Computed values

Al3PAs2 (space group I-4m2) by DFT-LDA -> volume of the unit cell 260.2 Å³, number of formula units Z 2, volume per atom 21.68 Å³
KTlCdSnS4 (space group I222) by PET-OMat-S+D3(BJ) (machine-learned potential) -> volume of the unit cell 401.4 Å³, number of formula units Z 2
NbIr2 (space group I41/amd) by r2SCAN meta-GGA -> unit cell volume 366.7 Å³, number of formula units Z 8
K3Mg4Se4Br3 (space group Cmc21) by r2SCANh -> volume of the conventional unit cell (Z = 4) 1730 Å³
AgGaSeTe (space group R3m) by PBE+D3(BJ) -> conventional cell volume (hexagonal axes, 12 atoms) 297.9 Å³
InAlGa2P4 (space group Cm) by GFN1-xTB (tight binding) -> volume of the unit cell (16 atoms) 366.6 Å³
Sc2TeSe (space group R-3m) by DFT (PBEsol) -> unit-cell volume (hexagonal axes) 264.4 Å³, number of formula units Z 3
CGeSi3 (space group C2/m) by SOGGA11 -> cell volume V 322.2 Å³, number of formula units Z 4
Ni3Sb (space group Pm-3m) by TPSS -> unit cell volume 50.28 Å³, number of atoms in the cell 4
W2Al (space group I4/mcm) by rev-vdW-DF2 -> unit-cell volume (12 atoms) 184.0 Å³
GeSiO4 (space group P21) by MACE-MPA-0 (machine-learned potential) -> unit cell volume 190.4 Å³, number of formula units Z 2, volume per atom 15.87 Å³
Mg4La2IrRh (space group Amm2) by PET-OMAD-S (machine-learned potential) -> conventional cell volume 358.3 Å³, number of formula units Z 2
YZrIr2Al (space group F222) by r2SCAN meta-GGA -> cell volume 397.6 Å³, number of atoms in the cell 20
Ni6Co8AlRu (space group I4/mmm) by DFT (PBEsol) -> conventional cell volume 341.6 Å³, number of atoms in the cell 32, volume per atom 10.68 Å³
Ag2PbSbCl8 (space group P2/m) by r2SCAN+rVV10 -> unit cell volume (12 atoms) 318.5 Å³, volume per atom 26.54 Å³
Fe2Cu2InAl (space group P-6m2) by DFT (PBE) -> volume of the unit cell (6 atoms) 84.19 Å³